DFT results

At the r2SCAN level, Ge3Si2O(PO4)6 (No. 163) (at 600 K) shows a lattice contribution to the thermal conductivity of 1.8 W/(m K), a κ_lat without phonon-isotope scattering of 1.8 W/(m K), a polycrystalline lattice thermal conductivity (100 nm grain size) of 1.7 W/(m K), a lattice component of thermal diffusivity of 0.65 mm²/s, a volumetric heat capacity at constant volume of 2.75 MJ/(m³ K) and a Cv-weighted anharmonic phonon linewidth as % of frequency of 5.2.
At the r2SCAN+U level, Zn2Mn3O8 (C2/m) (at 600 K) shows a lattice contribution to the thermal conductivity of 6.2 W/(m K), a κ_lat without phonon-isotope scattering of 6.2 W/(m K), a polycrystalline lattice thermal conductivity (100 nm grain size) of 4.4 W/(m K), a lattice component of thermal diffusivity of 1.7 mm²/s, a volumetric heat capacity at constant volume of 3.70 MJ/(m³ K) and a Cv-weighted anharmonic phonon linewidth as % of frequency of 3.2.
According to r2SCAN, MgB2C2 (No. 64) (at 600 K) has a lattice contribution to the thermal conductivity of 18 W/(m K), a κ_lat without phonon-isotope scattering of 20 W/(m K), a polycrystalline lattice thermal conductivity (100 nm grain size) of 16 W/(m K), a lattice component of thermal diffusivity of 5.3 mm²/s, a volumetric heat capacity at constant volume of 3.45 MJ/(m³ K) and a Cv-weighted anharmonic phonon linewidth as % of frequency of 1.5.
At the r2SCAN level, CaHfSi2O7 (No. 5) (at 300 K) shows a lattice contribution to the thermal conductivity of 3.0 W/(m K), a κ_lat without phonon-isotope scattering of 3.0 W/(m K), a polycrystalline lattice thermal conductivity (100 nm grain size) of 2.4 W/(m K), a lattice component of thermal diffusivity of 1.3 mm²/s, a volumetric heat capacity at constant volume of 2.27 MJ/(m³ K) and a Cv-weighted anharmonic phonon linewidth as % of frequency of 3.8.
At the r2SCAN level, InRuO4 (P2/c) (at 600 K) shows a lattice thermal conductivity along the a axis of 6.1 W/(m K), a LTC along the b-axis of 5.5 W/(m K) and a phonon thermal conductivity parallel to c of 7.9 W/(m K).
According to r2SCAN+U, NiCr2O4 (Ima2) (at 300 K) has a lattice contribution to the thermal conductivity of 15 W/(m K), a κ_lat without phonon-isotope scattering of 15 W/(m K), a polycrystalline lattice thermal conductivity (100 nm grain size) of 9.1 W/(m K), a lattice component of thermal diffusivity of 5.0 mm²/s, a volumetric heat capacity at constant volume of 2.92 MJ/(m³ K) and a Cv-weighted anharmonic phonon linewidth as % of frequency of 0.76.
At the r2SCAN level, K2LiBO3 (C2) (at 300 K) shows a lattice contribution to the thermal conductivity of 0.96 W/(m K), a κ_lat without phonon-isotope scattering of 0.97 W/(m K), a polycrystalline lattice thermal conductivity (100 nm grain size) of 0.90 W/(m K), a lattice component of thermal diffusivity of 0.43 mm²/s, a volumetric heat capacity at constant volume of 2.21 MJ/(m³ K) and a Cv-weighted anharmonic phonon linewidth as % of frequency of 6.7.
At the r2SCAN level, TmBi2O4I (P4/mmm) (at 300 K) shows a lattice thermal conductivity along the a axis of 7.2 W/(m K), a LTC along the b-axis of 7.2 W/(m K) and a phonon thermal conductivity parallel to c of 1.3 W/(m K).
At the r2SCAN level, Zr2Se (No. 58) (at 600 K) (remark: metallic, and in good metals electrons carry most of the heat; the lattice part leaves out scattering by electrons, so may be too high) shows a lattice contribution to the thermal conductivity of 3.0 W/(m K), a κ_lat without phonon-isotope scattering of 3.1 W/(m K), a polycrystalline lattice thermal conductivity (100 nm grain size) of 2.5 W/(m K), a lattice component of thermal diffusivity of 1.5 mm²/s, a volumetric heat capacity at constant volume of 2.01 MJ/(m³ K) and a Cv-weighted anharmonic phonon linewidth as % of frequency of 1.1.
At the r2SCAN level, Na2ZnSi2O6 (No. 43) (at 300 K) shows a lattice thermal conductivity along the a axis of 2.7 W/(m K), a LTC along the b-axis of 2.6 W/(m K) and a phonon thermal conductivity parallel to c of 2.5 W/(m K).
At the r2SCAN+rVV10 level, CdIn2SiAs4 (No. 121) (at 600 K) shows a lattice thermal conductivity along the a axis of 3.9 W/(m K), a LTC along the b-axis of 3.9 W/(m K) and a phonon thermal conductivity parallel to c of 3.5 W/(m K).
At the r2SCAN+rVV10 level, RhBr3 (No. 12) (at 300 K) shows a lattice thermal conductivity along the a axis of 7.5 W/(m K), a LTC along the b-axis of 7.3 W/(m K) and a phonon thermal conductivity parallel to c of 1.8 W/(m K).